{"formula": "CdMnTeO6", "sg": "P312", "xc": "r²SCAN+U", "cell volume (9 atoms) [Å³]": 107.3}
{"formula": "trigonal Na₈Ga₂₆N₂₅", "sg": "No. 156", "xc": "r2SCAN meta-GGA", "cell volume [Å³]": 814.8, "number of atoms in the cell": 59}
{"formula": "orthorhombic Mo₂WAl₉", "sg": "No. 69", "xc": "HSE06 hybrid DFT", "cell volume [Å³]": 716.3, "number of atoms in the cell": 48}
{"formula": "monoclinic Ta₂NbC₂N", "sg": "No. 8", "xc": "SevenNet-l3i5 (machine-learned potential)", "cell volume (Z = 4) [Å³]": 276.9, "volume per atom [Å³]": 11.54}
{"formula": "tetragonal Ba₂AgAlSi₂", "sg": "No. 115", "xc": "r²SCAN+rVV10", "cell volume [Å³]": 154.7, "number of atoms in the cell": 6}
{"formula": "rhombohedral ZrTaCSi", "sg": "No. 160", "xc": "r2SCAN meta-GGA", "cell volume (hexagonal axes) [Å³]": 180.5, "number of atoms in the cell": 12}
{"formula": "monoclinic Pt₃Ni₄Sn", "sg": "No. 12", "xc": "r2SCAN meta-GGA", "cell volume (Z = 2) [Å³]": 214.4}
{"formula": "orthorhombic tungsten digermanide (WGe₂)", "sg": "No. 62", "xc": "r2SCAN meta-GGA", "cell volume (Z = 4) [Å³]": 188.9}
{"formula": "C11H14N2O7S", "sg": "P21", "xc": "r²SCAN+rVV10", "cell volume [Å³]": 625.1, "number of formula units Z": 2}
{"formula": "scheelite-type lead tungstate", "sg": "No. 88", "xc": "r2SCAN meta-GGA", "cell volume (24 atoms) [Å³]": 361.4}
{"formula": "CdHgZn2Se4", "sg": "P-42m", "xc": "DFT-LDA", "cell volume [Å³]": 197.2, "number of atoms in the cell": 8}
{"formula": "triclinic KSnS₃", "sg": "No. 2", "xc": "WC", "cell volume [Å³]": 273.5, "number of atoms in the cell": 10}
{"formula": "CsRbZnTe", "sg": "F-43m", "xc": "r²SCAN+D3(BJ)-ATM", "cell volume [Å³]": 665.8, "number of formula units Z": 4}
{"formula": "tetragonal SrAu₂SnGe", "sg": "No. 129", "xc": "r2SCAN meta-GGA", "cell volume [Å³]": 231.7, "number of formula units Z": 2, "volume per atom [Å³]": 23.17}
{"formula": "Cu2MnI4", "sg": "Fmm2", "xc": "MACE-MPA-0+D3(BJ) (machine-learned potential)", "cell volume (28 atoms) [Å³]": 848.6, "volume per atom [Å³]": 30.31}
{"formula": "AlB2-type zirconium diboride", "sg": "No. 191", "xc": "SCAN", "cell volume [Å³]": 30.71, "number of formula units Z": 1, "volume per atom [Å³]": 10.24}
{"formula": "tetragonal V₂WO₆", "sg": "No. 136", "xc": "r²SCAN+U", "cell volume [Å³]": 191.9, "number of formula units Z": 2, "volume per atom [Å³]": 10.66}
{"formula": "AuYS2", "sg": "P3m1", "xc": "PET-OMat-S (machine-learned potential)", "cell volume (Z = 1) [Å³]": 98.65, "volume per atom [Å³]": 24.66}
{"formula": "hexagonal Ag₅Si", "sg": "No. 189", "xc": "SevenNet-l3i5 (machine-learned potential)", "cell volume (6 atoms) [Å³]": 105.0, "volume per atom [Å³]": 17.50}
{"formula": "monoclinic vanadium antimonate (VSbO₄)", "sg": "No. 14", "xc": "r²SCAN+rVV10", "cell volume [Å³]": 361.4, "number of formula units Z": 4, "volume per atom [Å³]": 15.06}
{"formula": "Hf2ZrMoN2", "sg": "Amm2", "xc": "DFT (PBEsol)", "cell volume (Z = 2) [Å³]": 172.1}
{"formula": "orthorhombic ZnSiAsP", "sg": "No. 24", "xc": "r²SCAN+rVV10", "cell volume [Å³]": 319.4, "number of formula units Z": 4, "volume per atom [Å³]": 19.96}
{"formula": "MgGeC2N4", "sg": "C2/m", "xc": "DFT (PBE)", "cell volume (Z = 2) [Å³]": 198.6}
{"formula": "rhombohedral InGa₄Al₂P₇", "sg": "No. 160", "xc": "DFT (PBEsol)", "cell volume (hexagonal axes) [Å³]": 878.9, "number of atoms in the cell": 42}
{"formula": "cubic Li₂TaNbO₆", "sg": "No. 225", "xc": "MACE-MPA-0 (machine-learned potential)", "cell volume [Å³]": 503.5, "number of formula units Z": 4, "volume per atom [Å³]": 12.59}
{"formula": "BaGa3Al4", "sg": "P4/mmm", "xc": "HSE06 hybrid DFT", "cell volume (Z = 1) [Å³]": 169.3}
{"formula": "Ca2MgPd2", "sg": "Immm", "xc": "r2SCAN meta-GGA", "cell volume (10 atoms) [Å³]": 226.4}
{"formula": "rhombohedral SiMoN₂", "sg": "No. 166", "xc": "DFT (PBEsol)", "cell volume (hexagonal axes, Z = 3) [Å³]": 105.7}
{"formula": "trigonal CdZnS₂", "sg": "No. 156", "xc": "DFT (PBEsol)", "cell volume (4 atoms) [Å³]": 87.71, "volume per atom [Å³]": 21.93}
{"formula": "tetragonal Ba₂ScNbO₆", "sg": "No. 123", "xc": "DFT (PBE)", "cell volume [Å³]": 144.2, "number of formula units Z": 1, "volume per atom [Å³]": 14.42}
{"formula": "rhombohedral Pd₂CuSn₄", "sg": "No. 166", "xc": "DFT (PBEsol)", "cell volume (hexagonal axes, 21 atoms) [Å³]": 429.3}
{"formula": "TaNb9", "sg": "P4/mmm", "xc": "DFT (PBEsol)", "cell volume [Å³]": 174.8, "number of atoms in the cell": 10}